DFT results

| compound | symmetry | theory | unit cell volume (10 atoms) [Å³] |
|---|---|---|---|
| Ga2InYO6 | P-3m1, no. 164 | GGA-PBEsol | 119.3 |